Computed values

Calculations on CaAg3Ge2 (Immm) with DFT (r2SCAN) yield an absorption cross section per unit volume of a small sphere in water from 400 to 700 nm of 17 μm²/μm³ and an absorption cross section per unit volume of a small sphere in water from 700 to 1350 nm of 9.3 μm²/μm³.

With r²SCAN+U, we obtain for Fe₃(P₂O₇)₂ (P2₁/c, no. 14) a m*_DOS (electrons) of 23 mₑ, a conduction band effective density of states Nc at 300 K of 2.8e+21 cm⁻³, an energy offset of the next same-spin conduction band of 0.00 eV, a density-of-states mass md* for holes of 25 mₑ, a valence band effective density of states Nv at 300 K of 3.1e+21 cm⁻³ and a spacing between the uppermost valence band and the next one of like spin of 0.00 eV.

Calculations on MgCoGe (P4/nmm) with hybrid DFT (HSE06) (remark: without LO-TO splitting) yield a maximum zone-center phonon frequency (no LO-TO splitting) of 309 cm^-1.

Calculations on Pd₃Au₅ (Cmmm, no. 65) with DFT (r2SCAN) yield a CIE 1976 lightness of 79, a CIELAB a* (+ red, − green) of 3, a CIELAB b* (+ yellow, − blue) of 3 and a C*ab of 4.

Calculations on IrCuZn₄ (Cmcm, no. 63) with DFT (r2SCAN) yield an absorption cross section per unit volume of a small sphere in water from 400 to 700 nm of 16 μm²/μm³ and an absorption cross section per unit volume of a small sphere in water from 700 to 1350 nm of 5.2 μm²/μm³.

With r²SCAN+rVV10, we obtain for C₂₀H₂₈N₈Na₂NiO₆ (P1̄, no. 2) a net spin moment of 0.03 μ_B/atom.

With DFT (r2SCAN), we obtain for Y6RhPt5 (Immm) a ħω_p (intraband, unscreened) of 5.91 eV, a smallest eigenvalue of the unscreened plasma frequency tensor of 5.59 eV, a lowest volume plasmon energy Ep of 10.93 eV, a −ε1/ε2 at 633 nm of 0.61, a percentage of solar radiation absorbed by an opaque slab of 38 % and a visible light transmission (VLT) through a 10 nm film of 45 %.

Calculations on Ba₂Ta₂O₇ (C2/m, no. 12) with DFT (r2SCAN) yield an effective mass of electrons of 0.55 mₑ.

With DFT (r2SCAN), we obtain for CrMn₃Ni₂ (Amm2, no. 38) (biaxially strained by +0.8% in the (001) plane) an atomic volume of 10.6 Å3/atom.

With r²SCAN+rVV10, we obtain for BaPtSb₂ (Cmcm, no. 63) a Sb 5p orbital occupancy per atom of 3.7 and a barycentre of the filled part of the Sb 5p band referenced to the Fermi energy of -3.24 eV.

With r²SCAN+U, we obtain for Ti2O2(PO4) (C2/m) a mean-field transition temperature TMF of 17 K, a Curie–Weiss temperature of 15 K, a width of the magnon spectrum of 17 meV, a maximum spin-wave velocity of 1.7 km s⁻¹ and a minimum spin-wave velocity of 0.19 km s⁻¹.

Calculations on K₂CrF₅ (Pnma, no. 62) with r²SCAN+U yield an atomic volume of 14.7 Å3/atom.